Calculated properties

Q: What does r²SCAN give for Bi2NiZr3Hf3 (space group P-62m, #189)?
A: The mean Bader effective charge QB of Hf is 0.87 e, the mean Bader effective charge QB of Zr is 1.00 e, the mean Bader effective charge QB of Ni is -2.25 e and the mean Bader effective charge QB of Bi is -1.68 e.

Q: What does r²SCAN give for BiBa4P3O10 (space group P1, #1) (remark: doubtful: this method may have relaxed the cell to another structure than the given one)?
A: The static k value is 16.4.

Q: What does r²SCAN give for AlZn14Ag (space group Amm2, #38)?
A: The optical dielectric constant (real part, 633 nm) is -33 and the Im(ε) at 633 nm is 50.

Q: What does r²SCAN give for SrO2 (space group Pnma)?
A: The electron effective mass is 0.69 m_e.